DFT results

Task: estimate the HSE06 hybrid DFT result for Cu2 La1 O4 Y1 (P6̄m2) (SL with (m, n) = (2, 2)).
Answer: calculated bandgap 3.91 eV

Task: estimate the HSE06 hybrid DFT result for Ba4 Mg1 N6 Si2 (Fddd).
Answer: calculated bandgap 2.55 eV